Computed values

With vdW-DF3-opt2, we obtain for Ca$_{4}$Ru [Pm-3m] a volume of the unit cell of 166.6 Å³ and a number of atoms in the cell of 5.
Calculations on MAX-phase Ta$_{2}$GaC with r²SCAN yield a unit cell volume of 113.3 Å³ and a number of atoms in the cell of 8.
With r2SCAN+U, we obtain for CuAuF$_{6}$ [P2$_{1}$/c] a unit cell volume (16 atoms) of 212.8 Å³ and a volume per atom of 13.30 Å³.
With r²SCAN, we obtain for MgCu$_{3}$ [P-4m2] a volume of the unit cell (12 atoms) of 162.2 Å³.
Calculations on Cs$_{4}$TlPb$_{2}$BiO$_{6}$ [R3m] with HSE06 yield a conventional cell volume (hexagonal axes, Z = 3) of 1177 Å³.
Calculations on Ga2SiO5 [Cmcm] with r²SCAN yield a unit cell volume of 320.2 Å³, a number of formula units Z of 4 and a volume per atom of 10.01 Å³.
With PBE+D3, we obtain for Cs$_{2}$HgSn$_{3}$Se$_{8}$ [P2$_{1}$2$_{1}$2$_{1}$] a unit-cell volume of 1852 Å³, a number of atoms in the cell of 56 and a volume per atom of 33.07 Å³.
Calculations on CdCr$_{3}$O$_{7}$ [R-3] with PBE+U yield a unit cell volume (hexagonal axes) of 837.5 Å³ and a number of formula units Z of 6.
Calculations on hcp copper [P6$_{3}$/mmc] with PBE+D3(BJ) yield a unit-cell volume (2 atoms) of 22.90 Å³.
Calculations on AcBiS4Tl2 [No. 10] with r2SCAN+rVV10 yield a cell volume of 230.6 Å³ and a number of atoms in the cell of 8.
Calculations on Co$_{2}$NiBe$_{2}$B [Cmcm] with r²SCAN yield a unit-cell volume of 193.9 Å³ and a number of formula units Z of 4.
With r²SCAN, we obtain for Rb$_{2}$Pd$_{7}$As$_{4}$ [R-3m] a cell volume V (hexagonal axes, Z = 3) of 829.1 Å³.
With EAM (force field), we obtain for dhcp aluminum a cell volume V (4 atoms) of 67.42 Å³ and a volume per atom of 16.85 Å³.
Calculations on Zn$_{3}$SnO$_{5}$ [Pbcm] with r2SCAN+rVV10 yield a unit cell volume (Z = 4) of 428.4 Å³.
With r2SCAN+U, we obtain for Li$_{8}$Fe$_{4}$O$_{11}$ [P1] a cell volume V (Z = 1) of 211.4 Å³.
Calculations on gallium(II) sulfide [R-3m] with PET-OMat-S+D3(BJ) (machine-learned potential) yield a unit cell volume (hexagonal axes) of 257.5 Å³, a number of atoms in the cell of 12 and a volume per atom of 21.46 Å³.